{"formula": "ZnMgO₂", "sg": "Pmmn, orthorhombic", "xc": "r²SCAN", "unit cell volume [Å³]": 76.07, "number of formula units Z": 2}
{"formula": "Ga₁₀AlInP₁₀As₂", "sg": "P1, triclinic", "xc": "SevenNet-l3i5+D3(BJ) (machine-learned potential)", "volume of the conventional unit cell (24 atoms) [Å³]": 511.1, "volume per atom [Å³]": 21.29}
{"formula": "V₂Ru₃Te", "sg": "I4/mmm, tetragonal", "xc": "r²SCAN", "conventional cell volume [Å³]": 430.3, "number of formula units Z": 4}
{"formula": "TiTaN₃", "sg": "C2/m, monoclinic", "xc": "r²SCAN", "volume of the conventional unit cell [Å³]": 233.0, "number of atoms in the cell": 20}
{"formula": "CdSn₄Se₅", "sg": "I4/mmm, tetragonal", "xc": "PET-OMat-S (machine-learned potential)", "cell volume V [Å³]": 542.1, "number of formula units Z": 2}
{"formula": "Fe₃GaN", "sg": "Pm3̄m, cubic", "xc": "MACE-MPA-0 (machine-learned potential)", "unit-cell volume [Å³]": 53.06, "number of atoms in the cell": 5, "volume per atom [Å³]": 10.61}
{"formula": "scheelite-type NaO4I", "sg": "I41/a", "xc": "LDA", "conventional cell volume [Å³]": 312.0, "number of atoms in the cell": 24}
{"formula": "Ti₄C₃O", "sg": "R3̄m, rhombohedral", "xc": "HSE06", "conventional cell volume (hexagonal axes, 24 atoms) [Å³]": 239.1}
{"formula": "AcFeO₆Br", "sg": "P312, trigonal", "xc": "SevenNet-0 (machine-learned potential)", "unit-cell volume (9 atoms) [Å³]": 129.0}
{"formula": "H₂B₄O₇", "sg": "P2₁, monoclinic", "xc": "r²SCAN", "volume of the conventional unit cell [Å³]": 182.5, "number of atoms in the cell": 26, "volume per atom [Å³]": 7.020}
{"formula": "SbGeSi₆", "sg": "R3, rhombohedral", "xc": "PET-OMat-S (machine-learned potential)", "conventional cell volume (hexagonal axes, 24 atoms) [Å³]": 491.1}
{"formula": "CuScSn", "sg": "P6₃mc, hexagonal", "xc": "PET-OMAD-S (machine-learned potential)", "unit cell volume (Z = 2) [Å³]": 111.0}